Calculations on the Fe-Ga-Al compound Fe<sub>7</sub>GaAl<sub>4</sub> [P-3m1, No. 164] with r2SCAN yield a 3p-projected electron count per Al site in the occupied bands of 2.5 and an aluminum 3p band centre (filled states only, Fermi level at zero) of -4.03 eV.

Calculations on Cs2NaPCl6 [Fm-3m] with r²SCAN+rVV10 yield a 5p-projected electron count per Cs site in the occupied bands of 6.0, an occupied Cs 5p band center relative to the valence band maximum of -6.81 eV, a 3p-projected electron count per P site in the occupied bands of 2.3, a 3p-projected electron count per Cl site in the occupied bands of 5.5 and an occupied Cl 3p band center relative to the valence band maximum of -2.25 eV.

With r2SCAN, we obtain for Y<sub>3</sub>Cu<sub>3</sub>Sb<sub>4</sub> (yttrium copper antimonide) [I-43d, No. 220] a 5p-projected electron count per Sb site in the occupied bands of 3.9 and an occupied Sb 5p band center relative to the valence band maximum of -2.88 eV.

With r2SCAN, we obtain for YRhPdGe<sub>2</sub> (yttrium rhodium palladium germanide) [P4/nmm, No. 129] a 4d-projected electron count per Y site in the occupied bands of 1.9, an yttrium 4d band centre (filled states only, Fermi level at zero) of -2.68 eV, a 4d-projected electron count per Rh site in the occupied bands of 8.4, a rhodium 4d band centre (filled states only, Fermi level at zero) of -3.02 eV, a 4d-projected electron count per Pd site in the occupied bands of 9.2 and a palladium 4d band centre (filled states only, Fermi level at zero) of -4.01 eV.

With r2SCAN, we obtain for KCrP2O5S2 [C2] a 3p-projected electron count per K site in the occupied bands of 6.0, an occupied K 3p band center relative to the valence band maximum of -12.18 eV, a 3d-projected electron count per Cr site in the occupied bands of 4.2, an occupied Cr 3d band center relative to the valence band maximum of -1.73 eV, a 3p-projected electron count per P site in the occupied bands of 1.2 and an occupied P 3p band center relative to the valence band maximum of -6.03 eV.

Calculations on the Ru-Al-Sn compound Ru<sub>2</sub>AlSn [Fm-3m, No. 225] with r2SCAN yield a 5p-projected electron count per Sn site in the occupied bands of 2.4 and a tin 5p band centre (filled states only, Fermi level at zero) of -4.35 eV.

With r2SCAN, we obtain for LiRhIn2 [Fm-3m] a 4d-projected electron count per Rh site in the occupied bands of 8.5, a rhodium 4d band centre (filled states only, Fermi level at zero) of -2.26 eV, a 5s-projected electron count per In site in the occupied bands of 1.1, an indium 5s band centre (filled states only, Fermi level at zero) of -6.31 eV, a 5p-projected electron count per In site in the occupied bands of 2.2 and an indium 5p band centre (filled states only, Fermi level at zero) of -3.36 eV.

Calculations on Ba<sub>2</sub>InPuO<sub>6</sub> (barium indium plutonium oxide) [I4/m, No. 87] with r²SCAN+U yield a 5p-projected electron count per Ba site in the occupied bands of 5.9, an occupied Ba 5p band center relative to the valence band maximum of -11.01 eV, a 5s-projected electron count per In site in the occupied bands of 0.6, an occupied In 5s band center relative to the valence band maximum of -5.22 eV, a 5p-projected electron count per In site in the occupied bands of 0.8 and an occupied In 5p band center relative to the valence band maximum of -3.25 eV.

With r2SCAN, we obtain for CaMg<sub>2</sub>Se<sub>3</sub> (calcium magnesium selenide) [Immm, No. 71] a 4p-projected electron count per Se site in the occupied bands of 5.4 and an occupied Se 4p band center relative to the valence band maximum of -1.93 eV.

Calculations on the Y-Pt-Cu compound Y<sub>2</sub>PtCu [Pmn2<sub>1</sub>, No. 31] with r2SCAN yield a 4d-projected electron count per Y site in the occupied bands of 2.1, an yttrium 4d band centre (filled states only, Fermi level at zero) of -2.29 eV, a 5d-projected electron count per Pt site in the occupied bands of 9.0, a platinum 5d band centre (filled states only, Fermi level at zero) of -3.65 eV, a 3d-projected electron count per Cu site in the occupied bands of 9.7 and a copper 3d band centre (filled states only, Fermi level at zero) of -3.23 eV.

Calculations on Sr<sub>3</sub>Fe<sub>2</sub>RhO<sub>9</sub> (strontium iron rhodium oxide) [P-3m1, No. 164] with r²SCAN+U yield a 3d-projected electron count per Fe site in the occupied bands of 5.7, an occupied Fe 3d band center relative to the valence band maximum of -5.05 eV, a 4d-projected electron count per Rh site in the occupied bands of 6.5, an occupied Rh 4d band center relative to the valence band maximum of -4.94 eV, a 2p-projected electron count per O site in the occupied bands of 5.1 and an occupied O 2p band center relative to the valence band maximum of -2.34 eV.

Calculations on Y<sub>6</sub>InAs<sub>2</sub>Te<sub>3</sub> [C2/m, No. 12] with r²SCAN+rVV10 yield a 4d-projected electron count per Y site in the occupied bands of 2.0, a 5s-projected electron count per In site in the occupied bands of 1.2, an indium 5s band centre (filled states only, Fermi level at zero) of -5.56 eV, a 5p-projected electron count per In site in the occupied bands of 2.5, an indium 5p band centre (filled states only, Fermi level at zero) of -1.24 eV and a 4s-projected electron count per As site in the occupied bands of 1.5.